First-principles data

PBEsol gives RuAl2 in No. 123 a formation energy from the elements of -0.47 eV/atom. r2SCAN gives InPt6Y in No. 123 a formation energy from the elements of -0.75 eV/atom. BEEF-vdW predicts that PtCaAsN in No. 129 has a formation energy from the elements of -0.51 eV/atom. r2SCAN predicts that Ga4AuBa2Ge3 in No. 115 has a formation energy from the elements of -0.47 eV/atom. r²SCAN+rVV10 predicts that NbZr2HfSe8 in No. 10 (remark: doubtful: it includes the strain energy of another functional's geometry) has a formation energy from the elements of -1.39 eV/atom. r²SCAN+rVV10 predicts that CsAl6O2N5 in I-42m has a formation energy from the elements of -1.90 eV/atom. r²SCAN+U gives Mn4Pm3CaO12 in No. 6 a formation energy from the elements of -2.90 eV/atom. r²SCAN+U gives MnP2O7 in No. 176 a formation energy from the elements of -2.24 eV/atom. r²SCAN+D3(BJ) gives InSnTe in R-3m a formation energy from the elements of -0.29 eV/atom. r²SCAN+rVV10 gives HgAl2SnS6 in P-4 a formation energy from the elements of -0.78 eV/atom. rVV10 gives CdI2-type tin(IV) selenide a formation energy from the elements of -0.30 eV/atom. When it is measured, the formation enthalpy is -125 kJ/mol, or -0.432 eV/atom (298 K). r2SCAN predicts that Au3La2Ca in No. 123 has a formation energy from the elements of -0.83 eV/atom.